Simulation summary

crystal; space group; method; result
CsNa2LaCl6; R3; HISS; "unit cell volume (hexagonal axes) 939.9 Å³; number of formula units Z 3"
Ca₆Ga₂O; Fm-3m, #225; vdW-DF3-opt1; "cell volume 889.5 Å³; number of atoms in the cell 36; volume per atom 24.71 Å³"